First-principles data

1. NbP₄O₁₂ (C2/c, monoclinic): DFT-HSE06 sizes of the largest moments within atomic spheres (Nb) 0.48 μB
2. Li₂NiMnP₂O₈ (P2₁/m, monoclinic): DFT-HSE06 sizes of the largest moments within atomic spheres (Mn) 4.24 μB, sizes of the largest moments within atomic spheres (Ni) 1.74 μB
3. V₂MnMgO₆ (C2/c, monoclinic): DFT-HSE06 sizes of the largest moments within atomic spheres (Mn) 4.14 μB, sizes of the largest moments within atomic spheres (V) 0.81 μB
4. PdPaI6 (C2/m): DFT-HSE06 sizes of the largest moments within atomic spheres (Pd) 0.55 μB
5. PuFeRa₂O₆ (Fm-3m, cubic): DFT-HSE06 sizes of the largest moments within atomic spheres (Fe) 4.04 μB, sizes of the largest moments within atomic spheres (Pu) 3.02 μB
6. SrNiCr2O8 (R-3): DFT-HSE06 sizes of the largest moments within atomic spheres (Ni) 1.70 μB
7. PaHSeCl (R3m, rhombohedral): DFT-HSE06 sizes of the largest moments within atomic spheres (Pa) 0.76 μB
8. TlAgMnBr5 (C2/c): DFT-HSE06 sizes of the largest moments within atomic spheres (Mn) 4.32 μB, sizes of the largest moments within atomic spheres (Ag) 0.15 μB
9. NiZnO₂ (R-3m, rhombohedral): DFT-HSE06 sizes of the largest moments within atomic spheres (Ni) 1.70 μB, sizes of the largest moments within atomic spheres (O) 0.11 μB
10. CrLiRb₂I₆ (C2/m, monoclinic): DFT-HSE06 sizes of the largest moments within atomic spheres (Cr) 3.20 μB
11. CrPdSbO₆ (P4₂nm, tetragonal): DFT-HSE06 sizes of the largest moments within atomic spheres (Cr) 2.42 μB
12. LaCuTa2O7Cl (P4/mmm): DFT-HSE06 sizes of the largest moments within atomic spheres (Cu) 0.72 μB; vs experimental value: LaCuTa2O7Cl (phase not stated): ordered moment = 0.69 μB (for Cu, neutron diffraction)
13. RbMgMnCl6 (C2): DFT-HSE06 sizes of the largest moments within atomic spheres (Mn) 3.75 μB
14. Dy5V2O12 (P-1): DFT-HSE06 (remark: 4f moments left out) sizes of the largest moments within atomic spheres (V) 0.40 μB
15. Ag₂Fr₃F₆ (I4/mmm, tetragonal): DFT-HSE06 sizes of the largest moments within atomic spheres (Ag) 0.27 μB
16. CuTl₂NaF₈ (P-1, triclinic): DFT-HSE06 sizes of the largest moments within atomic spheres (Cu) 0.79 μB
17. Mn₄(C₂O₄)(PO₄)₂·2H₂O (P2₁/c, monoclinic): DFT-HSE06 sizes of the largest moments within atomic spheres (Mn) 4.24 μB
18. ZnMnO3 (C2/m): DFT-HSE06 sizes of the largest moments within atomic spheres (Mn) 2.66 μB
19. Ca2FeO4 (Cmce): DFT-HSE06 sizes of the largest moments within atomic spheres (Fe) 3.47 μB
20. CuNa₆F₈ (I4/mmm, tetragonal): DFT-HSE06 sizes of the largest moments within atomic spheres (Cu) 0.83 μB
21. KTiSn2Cl8 (P2/m): DFT-HSE06 sizes of the largest moments within atomic spheres (Ti) 0.82 μB
22. PaI₅Br (Imm2, orthorhombic): DFT-HSE06 sizes of the largest moments within atomic spheres (Pa) 0.18 μB
23. CoB2S4O16 (P21/c): DFT-HSE06 sizes of the largest moments within atomic spheres (Co) 2.66 μB
24. MgVO3 (Cmcm): DFT-HSE06 sizes of the largest moments within atomic spheres (V) 0.72 μB